First-principles data

With r2SCAN meta-GGA, we obtain for W at the In position in a-InGaZnO₄ (site-averaged, E_F at the VBM, referenced to bcc W and tetragonal In) (remark: the same calculation in HSE06 failed its lab check; a learned potential made the glass; only 2 of 6 sites gave a value) a defect formation energy E_f in the +1 charge state of -1.39 eV.
With r2SCAN meta-GGA, we obtain for Al2Rh4YZn in P4/mmm, No. 123 a DOS at the Fermi level of 0.19 per eV per atom.
Calculations on a phosphorus atom occupying a nitrogen lattice site in C15H15NSe2 in P-1, No. 2 with r²SCAN+rVV10 with HSE06 band edges yield a free-to-bound emission linewidth at 300 K (hole capture in charge state -1) of 0.66 eV.
Calculations on CoCuNi2 in R3m, No. 160 with r2SCAN meta-GGA yield a μ_0M of 0.87 T and a spin polarization at the Fermi level of -64 %.
With r2SCAN meta-GGA, we obtain for CMnY2Zn in P4/mmm, No. 123 an E_f of -0.40 eV atom⁻¹.
Calculations on C6H8MnN2O4S in Cmcm, No. 63 with r²SCAN+rVV10 yield a Curie-Weiss temperature θ_CW of -30 K.
With r2SCAN meta-GGA, we obtain for AsO5Sb in C2/c, No. 15 a highest longitudinal-optic (LO) polar mode frequency of 962 cm⁻¹.
Calculations on Hf3TiO8 in Cmmm with r2SCAN meta-GGA yield an electron effective mass m* of 1.51 mₑ.
Calculations on Cu4PdS4 in I-42m, No. 121 with r2SCAN meta-GGA yield a Drude plasma frequency of 2.85 eV, a square root of the mean-square Fermi velocity of 2.92 ×10⁵ m/s, a resistivity–mean free path product (ρλ) of 19.2 ×10⁻¹⁶ Ω m², a min. plasma freq. of 2.23 eV, an ω_p,max of 3.11 eV and a resistivity–mean free path product along the best axis of 15.7 ×10⁻¹⁶ Ω m².
With r2SCAN meta-GGA, we obtain for Co3Ti2Y in P4/mmm, No. 123 an optical reflectivity R at 450 nm of 54 %, an optical reflectivity R at 550 nm of 51 %, an optical reflectivity R at 633 nm of 50 % and an optical reflectivity R at 650 nm of 51 %.
Calculations on ordered Cs0.5Rb1.5Te in P-4m2, No. 115 with WC yield a cell volume per atom of 52.0 Å^3/atom.
With rev-vdW-DF2, we obtain for silver antimony selenide in P4mm, No. 99 an E_f of -0.16 eV atom⁻¹. In experiments on AgSbSe2 (Fm-3m), the formation enthalpy is -91 kJ/mol, or -0.236 eV/atom (298 K, EMF).